Calculated properties

[DFT-PBEsol] SnGeSi6O16 (C2, monoclinic): volume of the unit cell (48 atoms) = 739.3 Å³
[r2SCAN+rVV10] IrSbTe (P213, cubic): volume of the unit cell = 265.1 Å³, number of formula units Z = 4
[hybrid DFT (HSE06)] BeCuGaSe3 (Cc, monoclinic): unit cell volume = 487.4 Å³, number of atoms in the cell = 24
[hybrid DFT (HSE06)] YB6 (Pm-3m, cubic): cell volume V (Z = 1) = 68.01 Å³
[PET-OMat-S (machine-learned potential)] Li3Fe3NiO8 (R-3m, rhombohedral): cell volume V (hexagonal axes, 45 atoms) = 438.6 Å³
[DFT (r2SCAN)] Zr3Co2PtAl3 (P-62m, hexagonal): conventional cell volume = 148.9 Å³, number of formula units Z = 1
[DFT (LDA)] NbTi3C4 (Cmmm): unit cell volume = 160.9 Å³, number of atoms in the cell = 16
[r2SCAN+rVV10] K2BeS2 (Ibam): cell volume V (Z = 4) = 461.4 Å³